Calculated properties

[HSE06] Cu3NbSe2S2 [Cmm2], Cu_Nb: charge-state transition level (0/1-) referenced to the VBM = 0.69 eV, charge-state transition level (0/1-) under the CBM = 1.63 eV, charge-state transition level (1-/2-) referenced to the VBM = 1.77 eV, charge-state transition level (1-/2-) under the CBM = 0.54 eV
[r2SCAN] interface between LaPb3 and diamond (111): interface energy per unit area = 3.29 J/m²
[r2SCAN] Ca2La2Co [P4/mmm]: reflectance trough wavelength = 390 nm, R at the reflectance dip = 51 %
[r2SCAN] Cu4Zn3Al [I4/mmm]: formation enthalpy = -0.15 eV per atom